DFT results

Formula	Symmetry	Theory	Result
I2 Os1 Th2	R-3m	r²SCAN+rVV10	electrons per atom (filled shells, Th 6d) 2.6; band centre from the Fermi level (filled shells, Th 6d) -2.80 eV; electrons per atom (filled shells, Th 5f) 0.6; band centre from the Fermi level (filled shells, Th 5f) -2.14 eV; electrons per atom (filled shells, Os 5d) 7.1; band centre from the Fermi level (filled shells, Os 5d) -2.31 eV
LaCo2Ga2	Fmmm	r2SCAN	electrons per atom (filled shells, Ga 4s) 1.2; band centre from the Fermi level (filled shells, Ga 4s) -6.52 eV; electrons per atom (filled shells, Ga 4p) 2.3; band centre from the Fermi level (filled shells, Ga 4p) -3.02 eV
Fe2 Pd1 Pt9	P4/mmm	r2SCAN	electrons per atom (filled shells, Fe 3d) 6.4; band centre from the Fermi level (filled shells, Fe 3d) -4.12 eV; electrons per atom (filled shells, Pd 4d) 9.2; band centre from the Fermi level (filled shells, Pd 4d) -2.76 eV; electrons per atom (filled shells, Pt 5d) 9.0; band centre from the Fermi level (filled shells, Pt 5d) -3.57 eV
Sr2Ag(PO4)2	C2/m	r2SCAN	electrons per atom (filled shells, Ag 4d) 9.4; band centre from the valence band top (filled shells, Ag 4d) -3.31 eV; electrons per atom (filled shells, P 3p) 1.0; band centre from the valence band top (filled shells, P 3p) -5.48 eV; electrons per atom (filled shells, O 2p) 5.1; band centre from the valence band top (filled shells, O 2p) -3.31 eV
C4H2Cl2N2S	P2_1/c	r²SCAN+rVV10	electrons per atom (filled shells, C 2p) 2.6; band centre from the valence band top (filled shells, C 2p) -5.76 eV; electrons per atom (filled shells, H 1s) 0.7; band centre from the valence band top (filled shells, H 1s) -6.59 eV; electrons per atom (filled shells, N 2p) 3.5; band centre from the valence band top (filled shells, N 2p) -4.46 eV
Am1 F15 Pb6	R3m	r2SCAN	electrons per atom (filled shells, Pb 6s) 1.9; band centre from the valence band top (filled shells, Pb 6s) -5.98 eV; electrons per atom (filled shells, Pb 6p) 0.7; band centre from the valence band top (filled shells, Pb 6p) -4.99 eV; electrons per atom (filled shells, Am 6d) 0.9; band centre from the valence band top (filled shells, Am 6d) -5.34 eV
Ag1 Ga2 Ni2	P4/mbm	r2SCAN	electrons per atom (filled shells, Ga 4p) 2.5; band centre from the Fermi level (filled shells, Ga 4p) -4.13 eV
Sn2 Y3 Zn9	Immm	r2SCAN	electrons per atom (filled shells, Sn 5p) 3.7; band centre from the Fermi level (filled shells, Sn 5p) -3.18 eV
Nb2 Ta1 W1	P4/mmm	r2SCAN	electrons per atom (filled shells, Ta 5d) 3.9; band centre from the Fermi level (filled shells, Ta 5d) -1.73 eV; electrons per atom (filled shells, Nb 4d) 4.3; band centre from the Fermi level (filled shells, Nb 4d) -1.89 eV; electrons per atom (filled shells, W 5d) 4.9; band centre from the Fermi level (filled shells, W 5d) -1.89 eV
Sr2RhPdAl6	R-3m	r2SCAN	electrons per atom (filled shells, Rh 4d) 8.6; band centre from the Fermi level (filled shells, Rh 4d) -3.31 eV; electrons per atom (filled shells, Pd 4d) 9.4; band centre from the Fermi level (filled shells, Pd 4d) -3.94 eV; electrons per atom (filled shells, Al 3p) 2.3; band centre from the Fermi level (filled shells, Al 3p) -2.88 eV
CaSc2VO6	P1	r²SCAN+U	electrons per atom (filled shells, Sc 3d) 1.2; band centre from the valence band top (filled shells, Sc 3d) -3.76 eV; electrons per atom (filled shells, V 3d) 2.9; band centre from the valence band top (filled shells, V 3d) -3.45 eV; electrons per atom (filled shells, O 2p) 5.0; band centre from the valence band top (filled shells, O 2p) -3.27 eV
As4 Hf1 Ni3 Pd1 Ti1 Zr1	Pm	r2SCAN	electrons per atom (filled shells, Ni 3d) 8.9; band centre from the Fermi level (filled shells, Ni 3d) -2.31 eV; electrons per atom (filled shells, Pd 4d) 9.1; band centre from the Fermi level (filled shells, Pd 4d) -4.02 eV; electrons per atom (filled shells, As 4s) 1.6; band centre from the Fermi level (filled shells, As 4s) -12.31 eV
Ga2 Ir2 Mg1	P4/mbm	r2SCAN	electrons per atom (filled shells, Ir 5d) 8.2; band centre from the Fermi level (filled shells, Ir 5d) -2.95 eV; electrons per atom (filled shells, Ga 4s) 1.1; band centre from the Fermi level (filled shells, Ga 4s) -7.71 eV; electrons per atom (filled shells, Ga 4p) 2.4; band centre from the Fermi level (filled shells, Ga 4p) -4.34 eV
Cu5Ge2	R-3m	r2SCAN	electrons per atom (filled shells, Cu 3d) 9.7; band centre from the Fermi level (filled shells, Cu 3d) -3.44 eV; electrons per atom (filled shells, Ge 4s) 1.6; band centre from the Fermi level (filled shells, Ge 4s) -9.39 eV; electrons per atom (filled shells, Ge 4p) 3.5; band centre from the Fermi level (filled shells, Ge 4p) -4.03 eV
Sn2 Ti8 V1	Immm	r2SCAN	electrons per atom (filled shells, Sn 5p) 3.3; band centre from the Fermi level (filled shells, Sn 5p) -3.11 eV
CsKZrCl6	P-31c	r²SCAN+rVV10	electrons per atom (filled shells, Cs 5p) 6.0; band centre from the valence band top (filled shells, Cs 5p) -5.71 eV; electrons per atom (filled shells, K 3p) 6.0; band centre from the valence band top (filled shells, K 3p) -10.99 eV; electrons per atom (filled shells, Zr 4d) 2.4; electrons per atom (filled shells, Cl 3p) 5.5